Calculated properties

formula, symmetry, functional, remark, result
KLaBaF6, P3, HSE06, -, unit cell volume (9 atoms) 149.9 Å³
C12H10N2Te2, P1, r2SCAN+D3(BJ)-ATM+SOC, doubtful: the cell isn't fully relaxed, unit cell volume 308.1 Å³; number of formula units Z 1; volume per atom 11.85 Å³
AuGeSb, "P2_13, cubic", PET-OMAD-S (machine-learned potential), -, unit cell volume (Z = 4) 260.2 Å³; volume per atom 21.69 Å³
Mg10Pd9Au2, "P-3, trigonal", r2SCAN, -, cell volume V 670.3 Å³; number of atoms in the cell 42
Mg2CdZnTe4, "I-42m, tetragonal", PET-OMAD-S+D3(BJ) (machine-learned potential), -, volume of the conventional unit cell 494.6 Å³; number of atoms in the cell 16
Zr8O13, "R-3, rhombohedral", PBE, -, unit cell volume (hexagonal axes) 924.1 Å³; number of formula units Z 3
Li3Ti3Ir3SnSi2, "Imm2, orthorhombic", r2SCAN, -, unit cell volume 334.8 Å³; number of formula units Z 2
Zn2STe, "P-4m2, tetragonal", PBEsol, -, unit cell volume 93.32 Å³; number of atoms in the cell 4